{"formula": "WMoN", "sg": "P2/m", "xc": "RPBE", "unit-cell volume (6 atoms) [Å³]": 73.86}
{"formula": "YHfIr2Al", "sg": "I-4m2", "xc": "BEEF-vdW", "unit-cell volume [Å³]": 200.1, "number of formula units Z": 2}
{"formula": "Cu3AsTe4", "sg": "I-42m", "xc": "r²SCAN", "unit-cell volume (Z = 2) [Å³]": 424.0, "volume per atom [Å³]": 26.50}
{"formula": "ZnTiIrGa", "sg": "F-43m", "xc": "GGA-PBEsol", "unit-cell volume (16 atoms) [Å³]": 226.3}
{"formula": "Ba4PtO6", "sg": "R-3c", "xc": "r2SCAN+rVV10", "unit-cell volume (hexagonal axes) [Å³]": 1136, "number of atoms in the cell": 66, "volume per atom [Å³]": 17.21}
{"formula": "Zr3GeO8", "sg": "I-42m", "xc": "GGA-PBE", "unit-cell volume [Å³]": 269.6, "number of formula units Z": 2}
{"formula": "In4S2SeTe3", "sg": "Imm2", "xc": "MACE-MPA-0 (machine-learned potential)", "unit-cell volume [Å³]": 550.1, "number of formula units Z": 2, "volume per atom [Å³]": 27.51}
{"formula": "Tl2PdTe3", "sg": "P-3m1", "xc": "GGA-PBEsol", "unit-cell volume (Z = 1) [Å³]": 167.0, "volume per atom [Å³]": 27.83}
{"formula": "ordered SnHgS1.5Te0.5", "sg": "R3m", "xc": "PET-MAD-S 1.6 (machine-learned potential)", "unit-cell volume (hexagonal axes, 24 atoms) [Å³]": 788.0, "volume per atom [Å³]": 32.83}
{"formula": "K2InBiIBr5", "sg": "P1", "xc": "PET-OMat-S (machine-learned potential)", "unit-cell volume [Å³]": 419.0, "number of atoms in the cell": 10, "volume per atom [Å³]": 41.90}
{"formula": "CrNbTe4", "sg": "Cmmm", "xc": "GGA-PBEsol", "unit-cell volume (12 atoms) [Å³]": 319.8}
{"formula": "Mg2TiO4", "sg": "P4322", "xc": "r²SCAN", "unit-cell volume (Z = 4) [Å³]": 300.2}
{"formula": "CdZn5S5Se", "sg": "P3m1", "xc": "GGA-PBEsol", "unit-cell volume [Å³]": 247.0, "number of atoms in the cell": 12, "volume per atom [Å³]": 20.58}
{"formula": "Cu4Si3", "sg": "P-3m1", "xc": "r²SCAN", "unit-cell volume (14 atoms) [Å³]": 197.3, "volume per atom [Å³]": 14.09}
{"formula": "Hf2Ir3Si", "sg": "R-3m", "xc": "r²SCAN", "unit-cell volume (hexagonal axes, 18 atoms) [Å³]": 286.9, "volume per atom [Å³]": 15.94}
{"formula": "rocksalt indium(III) arsenide", "xc": "MACE-MPA-0 (machine-learned potential)", "unit-cell volume [Å³]": 187.1, "number of atoms in the cell": 8}